Computed values

When zinc-blende CdSe (space group F-43m) is calculated with OFR2, the volume of the unit cell is 224.8 Å³ and the number of atoms in the cell is 8.